Crystal; Space group; Functional; Result
C9H9BrN2O4; P-1; r²SCAN+rVV10; "electron effective mass m_e* at 3° from c 4.2 m0; m_n* at 4° to the bc-plane normal 18 m0"
Ce2Cs2S3Te; P3m1; r²SCAN+rVV10; "m_n* parallel to the (001) plane 1.9 m0; electron effective mass along c 1.9 m0"
Na2PbHf3O8; R3m; r2SCAN; "m_n* parallel to the (001) plane 1.9 m0; electron effective mass along c 1.7 m0"
Ag2Br4CsRb; P4/mmm; r²SCAN+rVV10; "m_n* parallel to the (001) plane 0.26 m0; electron effective mass along c 0.90 m0"
As4Bi6MgO20; P-1; r2SCAN; "electron effective mass m_e* at 16° to [10−1] 0.65 m0; electron effective mass m_e* at 2° to [101] 1.5 m0; effective mass of electrons (4° from the normal to the a–c plane) 4.0 m0"
FeLi4O7Si2; Cc; r²SCAN+U; "m_e* (⊥ ab) 26 m0; m_e* along b 50 m0"
As2K2LiTi; Ibam; r²SCAN+rVV10; electron effective mass along c 0.52 m0
NaAgTiCl6; P312; r²SCAN+rVV10; "m_n* parallel to the (001) plane 4.5 m0; electron effective mass along c 15 m0"
SrBeUN3; P21/m; r2SCAN; "electron effective mass m_e* at 4° to [101] 3.3 m0; m_e* along b 5.4 m0; electron effective mass m_e* at 6° to [10−1] 11 m0"
C22H12N6NiS4; P-1; r²SCAN+rVV10; "effective mass of electrons in the [10−1] direction 1.3 m0; electron effective mass m_e* at 25° to [1−11] 16 m0; electron effective mass m_e* at 16° to [110] 19 m0"
LiPaPN; P4/nmm; r2SCAN; "m_n* parallel to the (001) plane 0.54 m0; electron effective mass along c 25 m0"
AlBaNaS3; Pnma; r2SCAN; "m_e* along b 0.46 m0; electron effective mass along c 0.68 m0; electron effective mass along the a axis 1.1 m0"
Na2H2P2O7; Fddd; r2SCAN; "m_e* along b 0.52 m0; electron effective mass along the a axis 0.54 m0; electron effective mass along c 0.57 m0"
Cl6CsHPd; P-1; r²SCAN+rVV10; "electron effective mass m_e* at 21° to [10−1] 4.2 m0; electron effective mass m_e* at 11° to [111] 8.1 m0; electron effective mass m_e* at 19° to [01−1] 19 m0"
Br4Cl2PdRb2; I4/mmm; r²SCAN+rVV10; "m_n* parallel to the (001) plane 0.43 m0; electron effective mass along c 0.87 m0"
Li4O18; P21/c; r2SCAN; "electron mass 3° off the a-axis 4.7 m0; m_e* along b 16 m0; effective electron mass at 3° to the ab-plane normal 37 m0"
Cl6Cs2Cu2Mn; C2/m; r²SCAN+U+rVV10; "electron mass 4° off the a-axis 0.35 m0; m_e* along b 0.36 m0; effective electron mass at 4° to the ab-plane normal 0.45 m0"
Cd4ZnO5; I4; r2SCAN; "m_n* parallel to the (001) plane 0.16 m0; electron effective mass along c 0.16 m0"
C15H17FN2O2; P-1; r²SCAN+rVV10; "electron effective mass m_e* at 7° to [110] 2.7 m0; electron effective mass m_e* at 9° to [1−1−1] 4.2 m0; electron effective mass m_e* at 14° to [101] 11 m0"
C7H6ClFN2S; P-1; r²SCAN+rVV10; "electron mass 10° off the a-axis 2.2 m0; electron effective mass m_e* (5° off the b-axis) 5.5 m0; effective electron mass at 6° to the ab-plane normal 17 m0"
BaO3Sb; C2/m; r2SCAN; "electron effective mass m_e* at 5° from c 0.27 m0; m_n* at 5° to the bc-plane normal 0.30 m0; m_e* along b 0.32 m0"
tetragonal spinel cupric chromite; -; r²SCAN+U; "m_n* parallel to the (001) plane 6.5 m0; electron effective mass along c 3.2 m0"
NpTe3Tl2; C2/m; r²SCAN+rVV10; "electron effective mass m_e* at 15° to [10−1] 7.4 m0; electron effective mass m_e* at 17° to [101] 9.4 m0; m_e* along b 9.7 m0"
AtKO6Sr2; R-3; r2SCAN; "m_n* parallel to the (001) plane 0.93 m0; electron effective mass along c 0.74 m0"